Computed values

MgIrGe (space group P4/nmm), (100) surface, 8.2 Å film by DFT (r2SCAN) => surface formation energy 1.34 J m-2
La4AuSn8 (space group Pmm2) by DFT (r2SCAN) => 5s orbital population per Sn atom (occupied states) 1.4, DOS-weighted average of E − EF over occupied Sn 5s states -7.04 eV, 5p orbital population per Sn atom (occupied states) 2.7, DOS-weighted average of E − EF over occupied Sn 5p states -2.24 eV
YbAs (space group Fm-3m, cubic) by revPBE => elastic stiffness coefficient c33 130 GPa, elastic stiffness coefficient c44 15.3 GPa, elastic stiffness coefficient c66 15.3 GPa [measured: C44 47 GPa (NaCl structure, single crystal, Brillouin scattering)]
CdZn2HgSTe3 (space group Amm2, orthorhombic) by hybrid DFT (HSE06) => calculated energy gap 0.93 eV
MAX-phase Ti2GeC by vdW-DF2 => polycrystalline shear modulus G 87.3 GPa, E (polycrystalline average) 214 GPa, ν_iso 0.225, elastic stiffness coefficient c11 243 GPa, elastic stiffness coefficient c12 69.8 GPa, elastic stiffness coefficient c13 73.6 GPa
TiNbTc (space group P3m1, trigonal) by DFT (r2SCAN) => enthalpy of formation -0.29 eV atom⁻¹
SrPuBr6 (space group R-3, rhombohedral) by r2SCAN+rVV10 => energy above hull (E_hull) 32 meV per atom, atomization energy per atom 3.68 eV atom⁻¹, crystal density 4.84 g/cm³, ΔHf (incl. SOC) -1.880 eV atom⁻¹
Cd3O2S (space group Cc, monoclinic) by DFT (r2SCAN) => average Bader volume per Cd atom 18.4 Å³, average Bader volume per O atom 15.0 Å³, average Bader volume per S atom 27.7 Å³